DFT results

Calculations on Bi-site Pm in Bi$_{3}$GaS$_{6}$ (Cmc2$_{1}$) (Wyckoff 8b, (x, y, z) = (0.19, 0.4, 0.07)) with HSE06 (remark: further charges may be stable; 4f levels left out) yield a transition level above valence band (+3/+2) of 0.38 eV, a transition level below conduction band (+3/+2) of 1.76 eV, a transition level above valence band (+2/0) of 0.84 eV and a transition level below conduction band (+2/0) of 1.31 eV.
Calculations on a pair made of N-site C and B-site Be in zinc-blende boron nitride with PBE0 yield a transition level above valence band (0/-1) of 1.81 eV and a transition level above valence band (-1/-2) of 3.65 eV.
With HSE06, we obtain for Gd on Si's site in amorphous Si2N2O (mean over sites) (remark: this method failed its lab check in oxides; a learned potential made the glass) a transition level above valence band (0/-1) of 0.79 eV and a transition level below conduction band (0/-1) of 3.89 eV.
Calculations on Cd-site In in HgCdO$_{2}$ (R$\bar{3}$m) with r2SCAN with HSE06 band edges yield a transition level above valence band (+1/0) of 1.85 eV and a transition level below conduction band (+1/0) of 0.06 eV.
Calculations on O-site Cl in xenotime-type scandium phosphate with r2SCAN with HSE06 band edges yield a transition level above valence band (+1/-1) of 4.40 eV and a transition level below conduction band (+1/-1) of 2.30 eV.
With r²SCAN, we obtain for N on O's site next to interstitial H in rutile GeO2 (P42/mnm) (remark: N_O–H_i(+4) may not be converged) a transition level above valence band (+4/+1) of -0.90 eV.
Calculations on N on O's site in Ba3CdTa2O9 (P-3m1) (site 3e at 0.5 0 0) with DD-RSH-CAM yield a transition level above valence band (+3/+2) of 1.92 eV, a transition level below conduction band (+3/+2) of 4.37 eV, a transition level above valence band (0/-1) of 2.85 eV and a transition level below conduction band (0/-1) of 3.43 eV.
Calculations on Sb on Si's site in FeSi-type RuSi (P213) with r2SCAN with HSE06 band edges (remark: further charges may be stable) yield a transition level above valence band (+1/0) of 0.65 eV and a transition level below conduction band (+1/0) of 0.10 eV.
With r²SCAN, we obtain for a H vacancy in hydrogenated amorphous silicon, with 10% H (arithmetic mean over sites) (remark: the same calculation in HSE06 failed its lab check in oxides; a learned potential made the glass) a transition level above valence band (+1/0) of 0.27 eV, a transition level above valence band (0/-1) of 0.54 eV and a transition level above valence band (+1/-1) of 0.40 eV.
With r2SCAN with HSE06 band edges, we obtain for Ge-site Al in magnesium germanium nitride (MgGeN$_{2}$) (Cm) (site 2a: 0.75 0 0.27) (remark: further charges may be stable) a transition level above valence band (0/-1) of 0.61 eV and a transition level below conduction band (0/-1) of 2.15 eV.
With r2SCAN with HSE06 band edges, we obtain for K on Li's site in K2LiAlH6 (R-3m) a transition level above valence band (+2/0) of 0.85 eV and a transition level below conduction band (+2/0) of 2.84 eV.
Calculations on As vacancy in B2AsP (P-4m2) with HSE06 (remark: further charges may be stable) yield a transition level above valence band (+1/0) of 0.92 eV, a transition level below conduction band (+1/0) of 0.88 eV, a transition level above valence band (0/-1) of 1.68 eV and a transition level below conduction band (0/-1) of 0.13 eV.
With r2SCAN with HSE06 band edges, we obtain for interstitial O in cotunnite hafnium oxide (Pnma) a transition level above valence band (+2/+1) of 0.38 eV, a transition level below conduction band (+2/+1) of 4.60 eV, a transition level above valence band (+1/0) of 0.86 eV, a transition level below conduction band (+1/0) of 4.11 eV, a transition level above valence band (0/-2) of 3.34 eV and a transition level below conduction band (0/-2) of 1.64 eV.
With HSE06, we obtain for Ca-site Fe in CaB$_{4}$S$_{7}$ (Pmn2$_{1}$) a transition level above valence band (+1/0) of 0.01 eV, a transition level below conduction band (+1/0) of 3.77 eV, a transition level above valence band (0/-1) of 2.76 eV and a transition level below conduction band (0/-1) of 1.02 eV.
With r2SCAN with HSE06 band edges, we obtain for antisite Si on the N sublattice in orthorhombic beryllium silicon nitride (Pna2$_{1}$) (site 4a: 0.08 0.62 0.37) (remark: further charges may be stable) a transition level above valence band (0/-1) of 3.90 eV and a transition level below conduction band (0/-1) of 2.60 eV.
Calculations on a P vacancy in Sr$_{3}$ScP$_{3}$ (P2$_{1}$/c) (Wyckoff 4e, x = 0.38, y = 0.08, z = 0.66) with HSE06 yield a transition level above valence band (+3/+2) of 0.17 eV, a transition level below conduction band (+3/+2) of 2.18 eV, a transition level above valence band (+2/+1) of 1.10 eV, a transition level below conduction band (+2/+1) of 1.25 eV, a transition level above valence band (+1/0) of 2.12 eV and a transition level below conduction band (+1/0) of 0.23 eV.